Within r²SCAN, BaAg2MnO6 in P21/m is found to have a cell volume V (Z = 2) of 334.8 Å³.

Cd3HgTe4 in P-43m was studied in Stillinger-Weber (force field), where its cell volume V equals 271.3 Å³ and its number of formula units Z equals 1.

MoSbF6 in R-3 was studied in PBEsol, where its cell volume V (hexagonal axes, Z = 3) equals 388.5 Å³.

Within HSE06, Be2SnPbPAs3 in P1 is found to have a cell volume V of 175.2 Å³ and a number of atoms in the cell of 8.